C8H24As6BiN2RbS12 (No. 148)
functional: r2SCAN+rVV10
distance to the convex hull: 51 meV per atom
cohesive energy: 3.68 eV per atom
crystallographic density D_x: 2.76 g/cm3
ΔH_f (incl. SOC): -0.234 eV per atom

GaIn3Sb4 (No. 166)
functional: DFT-PBEsol
electronic density of states near the Fermi level (within about 0.2 eV): 0.597 states/eV per atom

Al7Sr8 (No. 198), Al_Sr–Sr_Al double antisite, charge: 0
functional: DFT-r2SCAN
remark: ends as another defect, in which an exchanged atom lies far from the site that it was given
defect formation energy E_form of a closely spaced antisite pair: 2.39 eV

ZnGaAl3 (P21/m)
functional: DFT-r2SCAN
lightness (L*): 97
CIELAB a*: 0.00
CIELAB b*: 0.00
metric chroma C*_ab: 0.00

Fe9O10 (No. 2)
functional: r2SCAN+U
magnetization M: 0.3 Bohr magnetons per atom

Os2ScK3O9 (No. 164)
functional: DFT-r2SCAN
average atomic basin volume of potassium from Bader analysis: 15.3 Å³
average atomic basin volume of scandium from Bader analysis: 8.3 Å³
average atomic basin volume of osmium from Bader analysis: 9.9 Å³
average atomic basin volume of oxygen from Bader analysis: 12.2 Å³

NbNa2Se3 (No. 2)
functional: DFT-r2SCAN
volume per atom: 23 Å³/atom

MnNi2Te3 (No. 11)
functional: r2SCAN+rVV10
resistivity × MFP, worst axis: 50.4 ×10⁻¹⁶ Ω m²
transport spin polarization: 16 %